Calculated properties

Mg2Zn3S4Se (space group I-4m2) by AM05 => cell volume 425.8 Å³, number of atoms in the cell 20
BiNbO4 (bismuth orthoniobate) (space group Cmmm) by r2SCAN => volume of the conventional unit cell 169.5 Å³, number of atoms in the cell 12
InSb (indium monoantimonide) by r2SCAN+rVV10 => unit cell volume (Z = 4) 277.4 Å³
beta-Ga2O3 (space group C2/m) by GFN1-xTB (tight binding) => volume of the conventional unit cell (Z = 4) 223.7 Å³
InGaSe2 (space group P-6m2) by optB86b-vdW => cell volume 218.6 Å³, number of atoms in the cell 8, volume per atom 27.33 Å³
U2Pu3O10 (space group C2/m) by r2SCAN+U => volume of the unit cell (30 atoms) 400.2 Å³
NaNiC2 (space group Amm2) by r2SCAN => volume of the unit cell 101.1 Å³, number of formula units Z 2, volume per atom 12.64 Å³
CrAuAl2 (space group P4/mmm) by r2SCAN => volume of the conventional unit cell 60.16 Å³, number of formula units Z 1, volume per atom 15.04 Å³
Sn3PtO8 (space group Immm) by WC => volume of the conventional unit cell 290.9 Å³, number of formula units Z 2
Ir32In15AlB32 (space group C2/m) by r2SCAN => volume of the conventional unit cell 2006 Å³, number of atoms in the cell 160, volume per atom 12.54 Å³
TaAg3 (space group Pm-3m) by MS2 => unit cell volume (4 atoms) 68.94 Å³
InGaAsSb (space group P3m1) by PBE => conventional cell volume 119.6 Å³, number of atoms in the cell 4, volume per atom 29.90 Å³
Ni2AlSi (space group Fm-3m) by r2SCAN => unit cell volume (Z = 4) 178.5 Å³
cubic potassium metaniobate by SCAN => volume of the conventional unit cell (Z = 1) 65.12 Å³
ZrTi4VN6 (space group P3m1) by r2SCAN => cell volume V 117.0 Å³, number of formula units Z 1
Cu3Au5 (space group P4/mmm) by r2SCAN => cell volume 122.5 Å³, number of formula units Z 1
VFe2 (space group Immm) by r2SCAN (remark: doubtful) => volume of the conventional unit cell (6 atoms) 73.69 Å³
MgB (space group R-3m) by LDA => unit-cell volume (hexagonal axes, 12 atoms) 145.6 Å³
MgScS2 (space group R-3m) by HSE06 => volume of the unit cell (hexagonal axes, Z = 3) 210.1 Å³, volume per atom 17.51 Å³
Mo2P3F3 (space group Cmmm) by PET-MAD-S 1.6 (machine-learned potential) => volume of the conventional unit cell (16 atoms) 325.2 Å³
NiAs-type niobium(II) sulfide by PBEsol => unit cell volume (4 atoms) 60.51 Å³
Sc4PbGe3 (space group Cm) by PET-OMAD-S (machine-learned potential) => cell volume V (Z = 2) 321.5 Å³
WPt2In (space group P4/mmm) by HSE06 => unit cell volume (Z = 1) 65.17 Å³
SiHS (space group R-3) by r2SCAN => conventional cell volume (hexagonal axes) 1091 Å³, number of formula units Z 18
Pa3Au (space group Cccm) by r2SCAN => unit cell volume (16 atoms) 379.4 Å³
BiInO2Se (space group I4mm) by SevenNet-0 (machine-learned potential) => conventional cell volume 175.8 Å³, number of formula units Z 2
CuPt-ordered GaAlAs2 (space group R3m) by PBEsol => unit cell volume (hexagonal axes, 12 atoms) 273.8 Å³, volume per atom 22.82 Å³
Zr3Co2NiSi3 (space group P3m1) by PBEsol => unit-cell volume (9 atoms) 145.5 Å³
WMo2MnB4 (space group Imm2) by r2SCAN => cell volume V (16 atoms) 158.9 Å³
rock-salt gallium monotelluride by HSE06 => unit cell volume (8 atoms) 201.1 Å³, volume per atom 25.13 Å³
Ba2BN2H (space group R-3m) by PBEsol => unit cell volume (hexagonal axes) 387.9 Å³, number of formula units Z 3, volume per atom 21.55 Å³
Cd2Zn2SSe3 (space group Pm) by MACE-MPA-0 (machine-learned potential) => unit cell volume 207.5 Å³, number of formula units Z 1